Computed values

At the HSE06 level, As3 P1 Sn2 (Pbam, #55) shows a unit-cell volume (24 atoms) of 653.3 Å³ and a volume per atom of 27.22 Å³.

At the MACE-MPA-0 (machine-learned potential) level, rhombohedral KNbO3 (R3m) shows a unit cell volume (hexagonal axes) of 205.8 Å³ and a number of formula units Z of 3.

According to r²SCAN, Ba1 Ga1 K1 (P3̄m1, #164) has a volume of the unit cell (Z = 2) of 301.1 Å³.

According to Stillinger-Weber (force field), S3 Se1 Zn4 (Amm2, #38) has a unit-cell volume of 332.3 Å³ and a number of formula units Z of 2.

According to GGA-PBEsol, Bi2 Cs1 K2 Li1 Rb2 (R3̄m, #166) has a unit cell volume (hexagonal axes) of 991.4 Å³ and a number of formula units Z of 3.

According to PET-OMAD-S (machine-learned potential), B2 ScCd has a unit cell volume (Z = 1) of 42.29 Å³ and a volume per atom of 21.15 Å³.

According to GGA-PBEsol, Al1 As1 Ni1 (F4̄3m, #216) has a cell volume (12 atoms) of 177.0 Å³.

At the HSE06 level, CaCu2SeS (C2/m) shows a cell volume V of 373.6 Å³, a number of atoms in the cell of 20 and a volume per atom of 18.68 Å³.

At the r2SCAN+U level, CsRbMnF6 (F-43m) shows a unit cell volume (36 atoms) of 668.5 Å³.

At the GGA-PBE level, Cd2ZnS2Se (P3m1) shows a volume of the unit cell (6 atoms) of 151.8 Å³.

At the r²SCAN level, Ba2 O5 Ti2 (P4/mmm, #123) shows a unit-cell volume of 129.3 Å³, a number of atoms in the cell of 9 and a volume per atom of 14.37 Å³.

According to r²SCAN, O8 S1 Te1 Zn2 (P4̄m2, #115) has a volume of the conventional unit cell of 271.1 Å³ and a number of atoms in the cell of 12.